Within r2SCAN meta-GGA, Fe2CoB (Pnma) is found to have a magnetic moment of 6.27 μB per formula unit.
CsY(TeO3)2 (P2_1/c) was studied in r2SCAN meta-GGA, where its magnetic moment equals 0.00 μB/formula unit.
Within r²SCAN+rVV10, SrSnGeSe4 (P21) is found to have a total spin moment of 0.00 μB per formula unit.
Within DFT (PBE), ScCr4P2 (P42/mnm) is found to have a magnetic moment of 0.00 μB/formula unit.
LiAl2H7 (C2/c) was studied in r2SCAN meta-GGA, where its magnetic moment equals 0.00 μB per formula unit.
Within r2SCAN meta-GGA, PdSeS (P2_13) is found to have a total magnetic moment of 0.00 μB/formula unit.
Rb2U3TaO12 (C2/m) was studied in r²SCAN+U, where its total spin moment equals 0.00 μB/formula unit.
Within HSE06 hybrid DFT, Fe2(P2O7)Cl2 (C2) is found to have a net magnetic moment of 0.00 μB/formula unit.